Calculated properties

Compound & Symmetry & Theory & Result \\
\hline
As$_4$Co$_3$La$_2$Ni & P$\bar{4}$m2, no. 115 & r²SCAN & volume of the unit cell (10 atoms) 168.1 Å³; volume per atom 16.81 Å³ \\
zinc-blende BP & - & DFT-LDA & volume of the unit cell 90.54 Å³; number of atoms in the cell 8; volume per atom 11.32 Å³ \\